DFT results

When TiNbMoZn (P4mm, tetragonal) is calculated with DFT-HSE06, the unit-cell volume is 64.09 Å³, the number of atoms in the cell is 4 and the volume per atom is 16.02 Å³.

We ran DFT-PBEsol on chalcopyrite AgGaS2 (I-42d) and found that its unit-cell volume is 339.8 Å³ and its number of formula units Z is 4.